Computed values

compound; space group; theory; result
Bi3InTe6; R3m; r2SCAN+D3(BJ); "volume of the unit cell (hexagonal axes) 1020 Å³; number of atoms in the cell 30"
cubic SrNbO₃; -; BLYP; volume of the unit cell (Z = 1) 69.09 Å³
LaSeCl; Pnma; SevenNet-l3i5 (machine-learned potential); unit cell volume (Z = 4) 306.8 Å³
NaHg₂; P6/mmm; GGA-PBE; unit cell volume (Z = 1) 77.49 Å³